HISS predicts that WMoCrC3 in #174 has a volume of the unit cell (Z = 1) of 56.23 Å³. SevenNet-0+D3(BJ) (machine-learned potential) gives Ba2Si in #62 (remark: doubtful: it relaxed to a cell whose proportions differ from the given one's by over 8%) a cell volume of 450.1 Å³ and a number of formula units Z of 4. PBE+U gives Na14MnNiO9 in #143 a volume of the conventional unit cell of 365.0 Å³ and a number of atoms in the cell of 25. r2SCAN gives Rb3Na2CuF9 in #164 a volume of the unit cell (15 atoms) of 227.2 Å³ and a volume per atom of 15.15 Å³. r2SCAN+rVV10 gives Zr3AlC2 MAX phase in P63/mmc a cell volume (Z = 2) of 190.9 Å³. r2SCAN gives Cu2MnAl Heusler alloy a volume of the unit cell of 206.1 Å³ and a number of atoms in the cell of 16. PBEsol predicts that TlGaTe2 in #140 has a cell volume (Z = 4) of 471.5 Å³. PBE+U predicts that Y4AgNiO8 in #65 has a cell volume V of 369.0 Å³ and a number of atoms in the cell of 28. PET-OMat-S (machine-learned potential) predicts that BiSbN2Cl2 in #65 has a cell volume V (12 atoms) of 243.9 Å³. r2SCAN predicts that GdNbO4 in P2/c has a cell volume of 151.1 Å³, a number of atoms in the cell of 12 and a volume per atom of 12.59 Å³. PBEsol predicts that Zn2SnSiP4 in I-4 has a unit cell volume of 326.9 Å³, a number of formula units Z of 2 and a volume per atom of 20.43 Å³. PBEsol gives IrNiSi in F-43m a volume of the conventional unit cell of 165.5 Å³, a number of formula units Z of 4 and a volume per atom of 13.79 Å³. PBE predicts that fcc Cu has a unit cell volume (4 atoms) of 48.29 Å³. rev-vdW-DF2 predicts that Y3C12As2 in #164 has a volume of the unit cell (17 atoms) of 219.8 Å³. r2SCAN+SOC gives BaSrZn2Sn2 in #164 a unit cell volume of 179.1 Å³ and a number of atoms in the cell of 6. PBEsol gives BiScO3 in #156 a unit cell volume (5 atoms) of 65.66 Å³ and a volume per atom of 13.13 Å³. r2SCAN predicts that Na2Ti6O11 in #12 has a cell volume (Z = 2) of 432.1 Å³ and a volume per atom of 11.37 Å³. LDA predicts that SrHfPd2 in #123 has a volume of the conventional unit cell of 80.81 Å³, a number of atoms in the cell of 4 and a volume per atom of 20.20 Å³. MACE-MPA-0 (machine-learned potential) gives FeCoB in #69 a volume of the conventional unit cell (24 atoms) of 212.7 Å³. PBEsol gives ordered Al0.25Ga0.75N in #156 a unit cell volume of 89.19 Å³ and a number of atoms in the cell of 8. r2SCAN predicts that CaZr(BO3)2 in R-3 has a conventional cell volume (hexagonal axes, Z = 3) of 340.5 Å³ and a volume per atom of 11.35 Å³. TM predicts that Nb2Co3Al in #123 has a unit cell volume of 77.46 Å³ and a number of atoms in the cell of 6. r2SCAN+U gives Ba3FeO4 in #176 a unit cell volume of 313.8 Å³ and a number of formula units Z of 2. PBEsol gives AlIn2GaAs4 in #111 a unit cell volume (8 atoms) of 203.1 Å³.